Computed values

Calculations on Ba<sub>4</sub>Au<sub>2</sub>O [P2<sub>1</sub>/m] with r2SCAN yield a volume of 37.7 Å³/atom.

Calculations on Hg<sub>3</sub>AsS<sub>4</sub>Cl [P6<sub>3</sub>mc] with r2SCAN yield a volume of 25.1 Å³/atom.